DFT results

compound & symmetry & system & experiment & functional & remark & result \\
\hline
ordered GeSe0.25Te0.75 & Pmc21, No. 26 & - & - & GW (G₀W₀@r²SCAN) & - & calculated minimum direct band gap 0.640 eV \\
ZrPd4Au7 & P-1, No. 2 & - & - & r2SCAN meta-GGA & - & DOS(EF) (with SOC) 0.37 per eV per atom \\
Rb4Ca3H10 & I4/mmm, No. 139 & - & - & r2SCAN meta-GGA & - & electron effective mass mn* (density of states) 2.4 m_e; conduction band effective density of states Nc at 300 K 9.5e+19 cm^-3; E_CB2 − E_CB1 0.38 eV; hole mass 4.4 m_e; valence band DOS mass 7.3 m_e; effective density of states at the valence band edge at 300 K 4.9e+20 cm^-3 \\
GdAgGe & P-62m, No. 189 & - & - & r2SCAN meta-GGA & - & d(log moment)/d(log volume) 0.01; modulus of hydrostatic compression 87.3 GPa \\
ScFe2Al4 & I4/mmm & - & - & r2SCAN meta-GGA & - & small-sphere absorption in water over the 400–700 nm range 12 μm²/μm³; small-sphere absorption in water over the 700–1350 nm range 5.1 μm²/μm³ \\
Rb2Ni2PuS4 & C2/m, No. 12 & - & - & r2SCAN meta-GGA & - & g(EF) 0.39 per eV per atom \\
YbCu4Al8 & I4/mmm, No. 139 & - & - & r2SCAN meta-GGA & - & calculated electronic band gap 0.00 eV \\
YOF & F-43m, No. 216 & lattice fixed to that of LaOF & - & r2SCAN meta-GGA & without LO-TO splitting & highest-frequency Γ mode without LO–TO splitting 320 1/cm \\
beta-AgI & P63mc & - & shear modulus 4.4 GPa (β), Young's modulus 12 GPa (β), Poisson's ratio 0.4 (β), density 5.67 g/cm³ (β, wurtzite), bulk modulus 24 GPa (B4, 295 K) & r²SCAN+rVV10 & - & modulus of rigidity (G) 4.0 GPa; Young modulus 11.5 GPa; transverse contraction ratio 0.44; ρ 5.63 g/cm³; modulus of hydrostatic compression 32.1 GPa; universal anisotropy index A^U 0.41 \\
CaPd4Ga6 & P-6m2 & - & - & r2SCAN meta-GGA & metallic, and in good metals electrons carry most of the heat & bulk-to-shear modulus ratio 4.04; longitudinal sound velocity 4.34 km/s; transverse elastic wave velocity vt 1.87 km/s; Debye velocity 2.11 km/s; Debye temperature θD 245 K; κ_min 0.68 W m⁻¹ K⁻¹ \\
V2Se & P4/nmm, No. 129 & 2D form, 3L & - & r²SCAN+D3(BJ) & - & cleaving energy 0.76 J m⁻² \\
Y2Mo2Si2C & C2/m, No. 12 & - & - & r2SCAN meta-GGA & - & Y 4d projected DOS at the Fermi level (states/eV per Y atom) 0.22; Mo 4d projected DOS at the Fermi level (states/eV per Mo atom) 0.46; Si 3p projected DOS at the Fermi level (states/eV per Si atom) 0.071; C 2p projected DOS at the Fermi level (states/eV per C atom) 0.051 \\